Formula	Space group	Functional	Result
orthorhombic CdGaCl3	Pnma	r²SCAN+rVV10	conventional cell volume 497.4 Å³; number of atoms in the cell 20
FeB3	C2/m	r2SCAN	cell volume (16 atoms) 118.7 Å³
TaReB4	P-6m2	SevenNet-l3i5 (machine-learned potential)	conventional cell volume 113.4 Å³; number of formula units Z 2
Sn2SeS	Pmn21	r²SCAN+rVV10	cell volume 207.2 Å³; number of atoms in the cell 8
orthorhombic LaRu2Si2	Fmmm	LDA	unit cell volume 340.7 Å³; number of formula units Z 4; volume per atom 17.04 Å³
RuPt2NiAl4	Cmmm	r2SCAN	cell volume V (16 atoms) 214.3 Å³; volume per atom 13.39 Å³
hexagonal Na3LiB4C4	P-6m2	MS2	unit-cell volume 109.0 Å³; number of formula units Z 1
tetragonal HfTaCu	P4/nmm	r2SCAN	cell volume (Z = 2) 102.8 Å³
orthorhombic HfZr7	Immm	r2SCAN	unit cell volume 369.3 Å³; number of formula units Z 2; volume per atom 23.08 Å³
hexagonal RbAu5	P6/mmm	r2SCAN	unit cell volume 132.2 Å³; number of formula units Z 1
orthorhombic scandium oxide fluoride	Pmmn	r²SCAN+rVV10	unit cell volume (Z = 2) 68.88 Å³
CdZr2Mo	P4/mmm	revTPSS	unit-cell volume 79.31 Å³; number of formula units Z 1
ZrSe	P63/mmc	LDA	unit cell volume 75.70 Å³; number of atoms in the cell 4; volume per atom 18.93 Å³
monoclinic Y4C2I5	C2/m	r²SCAN+rVV10	unit cell volume 624.6 Å³; number of formula units Z 2; volume per atom 28.39 Å³
ScLuAl2O6	P21/c	r2SCAN	unit cell volume 222.2 Å³; number of atoms in the cell 20
trigonal Cd4S2SeTe	P3m1	PBE	cell volume V 235.3 Å³; number of formula units Z 1
tetragonal ScTaFeRu	P4mm	r2SCAN	cell volume V (4 atoms) 61.56 Å³
monoclinic HfTiSe4	P2/m	r²SCAN+rVV10	volume of the conventional unit cell 142.0 Å³; number of formula units Z 1
In2Ga3Sb3As2	R3m	PBEsol	unit-cell volume (hexagonal axes) 854.0 Å³; number of atoms in the cell 30; volume per atom 28.47 Å³
orthorhombic BaPtAlSn2	Imm2	optB88-vdW	cell volume 267.6 Å³; number of formula units Z 2; volume per atom 26.76 Å³
β-quartz GeO2	P6222	rigid-ion Morse (force field)	unit cell volume 153.8 Å³; number of atoms in the cell 9
rhombohedral CaRuF6	R-3	r2SCAN	unit cell volume (hexagonal axes) 359.3 Å³; number of atoms in the cell 24
cubic OsSeS	P2_13	HSE06	conventional cell volume 192.4 Å³; number of atoms in the cell 12
PdPtS2	I4122	r²SCAN+rVV10	cell volume V (16 atoms) 296.9 Å³
CdMn7O12	Im-3	r²SCAN+U	cell volume 402.8 Å³; number of atoms in the cell 40
orthorhombic Pb2HfZrS6	Pmm2	PBE	unit cell volume 263.4 Å³; number of atoms in the cell 10
hexagonal dicobalt germanide	-	PBEsol	unit-cell volume (Z = 2) 66.30 Å³; volume per atom 11.05 Å³
rock-salt lead monotelluride	-	GFN1-xTB (tight binding)	unit cell volume (8 atoms) 241.3 Å³
TlSbF8	P-1	r²SCAN+rVV10	volume of the conventional unit cell 134.4 Å³; number of formula units Z 1
monoclinic MgPdSn2	P2_1/m	r2SCAN	conventional cell volume (Z = 2) 172.6 Å³
Sn2SbTe3Se	C2	SevenNet-0 (machine-learned potential)	volume of the unit cell 963.9 Å³; number of atoms in the cell 28; volume per atom 34.42 Å³
monoclinic InSc2AlN4	P2/m	PBE	cell volume 89.61 Å³; number of formula units Z 1